First-principles data

[r2SCAN meta-GGA] trigonal Ti7Ir2C6 (P-3m1): unit-cell volume (15 atoms) = 167.6 Å³, volume per atom = 11.17 Å³
[r2SCAN meta-GGA] tetragonal La5Ni2Ag (I4/mcm): unit cell volume = 879.7 Å³, number of atoms in the cell = 32
[DFT-LDA] wolframite-type scandium tantalate (P2/c): unit cell volume = 135.9 Å³, number of atoms in the cell = 12, volume per atom = 11.33 Å³
[DFT (PBE)] cubic Tl3TaS4 (I-43m): cell volume (16 atoms) = 482.6 Å³